Computed values

We ran DFT (r2SCAN) on Cu2Al3 (P-3m1) and found that its vibrational entropy at 50 K is 8.0 J/(mol K), its vibrational entropy at 100 K is 35.5 J/(mol K), its vibrational entropy at 200 K is 92.5 J/(mol K), its vibrational entropy at 298 K is 135.0 J/(mol K), its vibrational entropy at 600 K is 217.5 J/(mol K) and its vibrational entropy at 1000 K is 280.0 J/(mol K).